DFT results

Mg3MnO4 (Cmmm) by LDA → total spin moment 0.00 μB per formula unit
SnGeOF₂ (No. 12) by r2SCAN+rVV10 → magnetic moment 0.00 μB/formula unit
BaSrZnTeO₆ (No. 129) by r2SCAN+rVV10 → net magnetic moment 0.00 μB/formula unit
KLaFeTaO₆ (No. 216) by r²SCAN (remark: another spin order may be lower) → total spin moment 5.0 μB per formula unit